DFT results

1. alpha-Sr2VO4 [I4/mmm]: r2SCAN+D3(BJ)-ATM volume of the conventional unit cell 181.5 Å³, number of atoms in the cell 14
2. HfMoNb [P3m1]: r²SCAN volume of the conventional unit cell 54.71 Å³, number of atoms in the cell 3
3. Cu1 F8 Nb1 [P2/c]: r2SCAN+rVV10 volume of the conventional unit cell (20 atoms) 253.0 Å³
4. Ba3BAsS7 [Pnma]: r2SCAN+rVV10 volume of the conventional unit cell 1249 Å³, number of formula units Z 4
5. Ag7 Bi8 Br48 Cs16 In1 [I4/m]: HSEsol volume of the conventional unit cell (Z = 2) 5667 Å³, volume per atom 35.42 Å³
6. F6 Hf1 Mg1 [R-3]: r²SCAN volume of the conventional unit cell (hexagonal axes, 24 atoms) 376.8 Å³
7. Ba1 H2 Ni3 O10 V2 [R-3m]: r2SCAN+U volume of the conventional unit cell (hexagonal axes) 625.9 Å³, number of atoms in the cell 54
8. C2 S1 Ti4 Zn1 [P-6m2]: SevenNet-0 (machine-learned potential) volume of the conventional unit cell (8 atoms) 106.3 Å³